black dioptase (CuSiO3); DFT (r2SCAN); ∂Eg/∂p: 1.1 meV/GPa; computed slope of Eg versus the natural logarithm of volume: -0.10 eV; computed derivative of the smallest direct gap with respect to ln V: -0.10 eV; volume dependence of the magnetic moment, ∂ln m/∂ln V: -0.01; K: 88.5 GPa
ordered Zr0.5Ti0.5O2 (P2/c, #13), zirconium self-interstitial; hybrid DFT (HSE06) (remark: further charges may be stable); (+2/+4) defect level above the top of the valence band: 3.40 eV; (+2/+4) defect level below the bottom of the conduction band: 1.34 eV; (+1/+2) defect level above the top of the valence band: 3.54 eV; (+1/+2) defect level below the bottom of the conduction band: 1.21 eV; (0/+1) defect level above the top of the valence band: 4.19 eV; (0/+1) defect level below the bottom of the conduction band: 0.55 eV
CsRbMnCl4 (P2_1/m, #11); hybrid DFT (HSE06); largest sphere-integrated Mn moment magnitude: 4.29 μ_B
TiTeSe (C2/m, #12); r2SCAN+rVV10; resistivity–mean free path product along the worst axis: 232 ×10⁻¹⁶ Ω m²
Y2Si4CN6 (P21/c), (001) surface, ending in half a plane of N over N, from the bulk band edges; hybrid DFT (HSE06); E_vac − E_CBM: 1.47 eV
KCaScBr6 (P-31c, #163); r2SCAN+rVV10; main component Vzz of the EFG tensor at Br: 10.7 ×10²¹ V/m²; (Vxx − Vyy)/Vzz at the Br site: 0.80; absolute value of the nuclear quadrupole coupling constant of bromine: 79.9 MHz; maximum bromine nuclear quadrupole resonance (NQR) frequency: 44.0 MHz
Sr-hardystonite (Sr2ZnSi2O7); DFT (r2SCAN); n (E ⊥ c): 1.687; refractive index for light polarized along the c axis: 1.677
LaPd4Zn6 (P-6m2, #187); DFT (r2SCAN); ε2^inter(0.5 eV): 146; ε2^inter(0.75 eV): 100; ε2^inter(1 eV): 63; ε2^inter(1.25 eV): 36; ε2^inter(1.5 eV): 20; ε2^inter(2 eV): 8.8